Simulation summary

## UHo<sub>3</sub>Cs<sub>3</sub>S<sub>8</sub> (space group R-3m)
r2SCAN+rVV10 results
hole mass (in the ab plane): 10 m_e

## LiSr3RuO6 (space group R-3c), (01-12) surface, ending in half a plane of LiSr over O, from the bulk band edges
r²SCAN results
surface electron affinity: 1.46 eV

## Rh<sub>2</sub>ReTi<sub>3</sub> (space group P4/mmm)
r²SCAN results
field gradient Vzz (Re): 17.4 ×10²¹ V/m²
field gradient's asymmetry (Re): 0.00
quadrupole coupling size (Re): 817 MHz
highest NQR line (Re): 245 MHz
field gradient Vzz (Rh): -5.13 ×10²¹ V/m²
field gradient's asymmetry (Rh): 0.00

## Ga<sub>2</sub>LaSr (space group P2<sub>1</sub>/m)
r²SCAN results
resistivity times mean free path along worst axis: 78.2 ×10⁻¹⁶ Ω m²

## olivine-type SnMg<sub>2</sub>S<sub>4</sub>, 600 K
r²SCAN results
frequency below which heat is carried (50%): 46 cm-1
frequency below which heat is carried (90%): 125 cm-1

## IrNi<sub>2</sub>Ba (space group R-3m)
r2SCAN + SOC results
orbital moments (spins along a, Ni): 0.014 μB

## ZrPdCuAl (space group P-6m2)
r²SCAN results
volume: 16.2 Å³ per atom

## lanthanum sulfobromide (space group Pbca)
HSE06+D3 results
net moment: 0.00 μB per atom

## C<sub>10</sub>H<sub>14</sub>O<sub>3</sub>S<sub>2</sub> (space group P2<sub>1</sub>)
r2SCAN+rVV10 results
shear modulus: 5.2 GPa
Young's modulus: 13.6 GPa
Poisson ratio: 0.32
density: 1.51 g/cm³
hydrostatic bulk modulus: 12.4 GPa
universal anisotropy index: 0.69

## MoSnScO<sub>6</sub> (space group P4<sub>2</sub>nm)
r2SCAN+U results
electron density of states mass: 8.1 m_e
effective density of conduction states at 300 K: 5.8e+20 per cm³
distance to the next conduction band of its spin: 0.09 eV
hole mass: 8.4 m_e
hole density of states mass: 11 m_e
effective density of valence states at 300 K: 9.4e+20 per cm³

## Ir<sub>3</sub>Sc (space group Pm-3m), lattice parameters set to TiIr<sub>3</sub> values
GGA-PBEsol results
lowest optical phonon at the zone centre (negative if imaginary): 146.1 cm⁻¹

## Zn0.633Mg0.367O (space group P63mc), random alloy
r²SCAN results
energy of formation: -2.09 eV per atom